Task: estimate the r2SCAN+U result for CuMgCoO₄ [Imma, orthorhombic].
Answer: formation energy from the elements -1.57 eV/atom

Task: estimate the DFT-r2SCAN result for Ca3Ga3Sn2O12 [Ia-3d].
Answer: formation energy from the elements -2.36 eV/atom

Task: estimate the r2SCAN+D3(BJ) result for C₆H₆S₆ [P2₁/c, monoclinic].
Answer: formation energy from the elements 0.04 eV/atom

Task: estimate the r2SCAN+rVV10 result for Y₂Mg₄C₃Se [P-3m1, trigonal].
Answer: formation energy from the elements -0.50 eV/atom

Task: estimate the DFT-r2SCAN result for Cs₃KAu₂O [Immm, orthorhombic].
Answer: formation energy from the elements -0.67 eV/atom

Q: What does DFT-r2SCAN give for Y₂CuGa₂ [P4/mbm, tetragonal]?
A: The formation energy from the elements is -0.53 eV/atom.

Q: What does DFT-r2SCAN give for Cm₂SiO₄(CO₃) [P-1, triclinic]?
A: The formation energy from the elements is -2.97 eV/atom.

Q: What does DFT-r2SCAN give for ScNi₃Cu₂ [P2₁3, cubic]?
A: The formation energy from the elements is -0.26 eV/atom.